{"compound": "SnHgCu2Te4", "space_group": "No. 39", "method": "HSE06", "energy per atom referenced to the I-42m atomic arrangement [meV atom⁻¹]": 10.73}